crystal & symmetry & theory & ⟨ħω_LO⟩ [meV] \\
\hline
AsMgPSi & I2$_1$2$_1$2$_1$ & DFT-r2SCAN & 50 \\
GaP$_3$Sr$_3$ & Cmce & r2SCAN+rVV10 and r2SCAN & 33 \\